crystal, space group, theory, result
PtZn3, I4/mmm, r2SCAN+SOC, cell volume (8 atoms) 111.3 Å³
Ba2SrUO6, Fm-3m, DFT-r2SCAN, cell volume (Z = 4) 708.1 Å³
WZnPb2O6, I4mm, r2SCAN+rVV10, cell volume 263.4 Å³; number of formula units Z 2; volume per atom 13.17 Å³
MnCrTe2, Pmma, DFT-PBE, cell volume (8 atoms) 184.5 Å³
NiPt4, I4/m, MEAM (force field), cell volume (10 atoms) 143.1 Å³
Ta2MoHg, P4/nmm, DFT-PBEsol, cell volume 142.3 Å³; number of atoms in the cell 8
AlMgYGeO6, C2, DFT-r2SCAN, cell volume 462.0 Å³; number of atoms in the cell 40
PbGeSi, Cm, DFT-r2SCAN, cell volume 650.7 Å³; number of formula units Z 8
IrNi6Fe5, Immm, DFT-r2SCAN, cell volume 275.0 Å³; number of atoms in the cell 24
CaGeO3, C2/c, DFT-r2SCAN, cell volume 536.0 Å³; number of atoms in the cell 40
Co3NiAl2, Amm2, SevenNet-l3i5 (machine-learned potential), cell volume (12 atoms) 139.2 Å³; volume per atom 11.60 Å³
La2NSe, R3m, DFT-r2SCAN, cell volume (hexagonal axes) 280.1 Å³; number of atoms in the cell 12; volume per atom 23.34 Å³
GaInZn4O7, P63/mmc, DFT-r2SCAN, cell volume (26 atoms) 305.8 Å³
NbMo2Al, P42/mmc, r2SCAN+rVV10, cell volume 125.9 Å³; number of atoms in the cell 8
TaNb3C4, Pmm2, DFT-PBEsol, cell volume 180.1 Å³; number of formula units Z 2
AlScO3, R-3, AM05, cell volume (hexagonal axes) 294.7 Å³; number of formula units Z 6; volume per atom 9.823 Å³